{"formula": "YbHfTa3Ge4", "sg": "P21", "xc": "DFT-r2SCAN", "unit cell volume [Å³]": 318.4, "number of atoms in the cell": 18}
{"formula": "SnGeSb4Se4Te4", "sg": "Cm", "xc": "rVV10", "unit cell volume [Å³]": 858.6, "number of atoms in the cell": 28}
{"formula": "Ir₆Cd₃Al₂Ga", "sg": "Cmmm, orthorhombic", "xc": "DFT-PBEsol", "conventional cell volume [Å³]": 356.4, "number of atoms in the cell": 24, "volume per atom [Å³]": 14.85}
{"formula": "alpha-Mg₃Sb₂", "xc": "PET-OMAD-S (machine-learned potential)", "cell volume [Å³]": 128.5, "number of atoms in the cell": 5, "volume per atom [Å³]": 25.70}
{"formula": "B4 MgS", "xc": "r2SCAN+rVV10", "unit cell volume [Å³]": 90.00, "number of atoms in the cell": 4, "volume per atom [Å³]": 22.50}
{"formula": "Tl₄As₂O₇", "sg": "P-3m1, trigonal", "xc": "DFT-r2SCAN", "unit cell volume (Z = 1) [Å³]": 234.8}
{"formula": "NbZr₃Ti₂N₆", "sg": "P-3m1, trigonal", "xc": "DFT-HSE06", "cell volume V [Å³]": 129.5, "number of formula units Z": 1, "volume per atom [Å³]": 10.79}
{"formula": "Ti₂CN₄", "sg": "P-3m1, trigonal", "xc": "MACE-MPA-0 (machine-learned potential)", "volume of the unit cell (7 atoms) [Å³]": 74.82, "volume per atom [Å³]": 10.69}
{"formula": "KCl₂F", "sg": "P4/mmm, tetragonal", "xc": "DFT-PBEsol", "unit-cell volume (4 atoms) [Å³]": 96.44}
{"formula": "B2 VRu", "xc": "PET-OMat-S (machine-learned potential)", "volume of the unit cell (Z = 1) [Å³]": 27.16, "volume per atom [Å³]": 13.58}
{"formula": "La3LuCu2O8", "sg": "P4mm", "xc": "DFT-r2SCAN", "cell volume (Z = 1) [Å³]": 191.4}
{"formula": "stannite Cu₂HgGeS₄", "sg": "I-42m, tetragonal", "xc": "DFT-HSE06", "conventional cell volume (16 atoms) [Å³]": 322.9}
{"formula": "AgSe₅", "sg": "C2, monoclinic", "xc": "DFT-r2SCAN", "cell volume V (24 atoms) [Å³]": 666.2}
{"formula": "NaBaTiBiO6", "sg": "F-43m", "xc": "DFT (LDA)", "conventional cell volume (Z = 4) [Å³]": 512.7}
{"formula": "ordered GaAs₀.₂₅P₀.₇₅", "sg": "P-43m, cubic", "xc": "DFT-r2SCAN", "cell volume (8 atoms) [Å³]": 166.8, "volume per atom [Å³]": 20.85}
{"formula": "Rb2SrBr4", "sg": "C2", "xc": "DFT-r2SCAN", "volume of the conventional unit cell (Z = 4) [Å³]": 998.2}
{"formula": "Ta₃Ir", "sg": "Pm-3n, cubic", "xc": "optB88-vdW", "volume of the unit cell [Å³]": 137.9, "number of atoms in the cell": 8}
{"formula": "Cs₄H₃F", "sg": "Pm-3m, cubic", "xc": "DFT-PBEsol", "cell volume V (8 atoms) [Å³]": 232.0}
{"formula": "NaSnP", "sg": "P63mc", "xc": "DFT-r2SCAN", "unit-cell volume (6 atoms) [Å³]": 153.5}
{"formula": "RhPtNi2Cu4", "sg": "Fmm2", "xc": "DFT-HSE06", "volume of the unit cell [Å³]": 406.0, "number of atoms in the cell": 32, "volume per atom [Å³]": 12.69}
{"formula": "Ba₄AsI₅", "sg": "C2/m, monoclinic", "xc": "DFT-PBEsol", "volume of the unit cell [Å³]": 936.6, "number of formula units Z": 2}
{"formula": "PtPd2", "sg": "P-3m1", "xc": "SevenNet-l3i5 (machine-learned potential)", "cell volume V [Å³]": 46.58, "number of atoms in the cell": 3}
{"formula": "ordered GaSb₀.₂₅As₀.₇₅", "sg": "P3m1, trigonal", "xc": "DFT-PBEsol", "volume of the conventional unit cell (8 atoms) [Å³]": 193.1}
{"formula": "Sn₃SeTe₂", "sg": "P-3m1, trigonal", "xc": "DFT-PBEsol", "unit cell volume (Z = 1) [Å³]": 176.5}